Calculated properties

Calculations on NaAlGeSe4 (space group I-4) with r2SCAN+rVV10 yield a volume of the conventional unit cell (14 atoms) of 380.4 Å³ and a volume per atom of 27.17 Å³.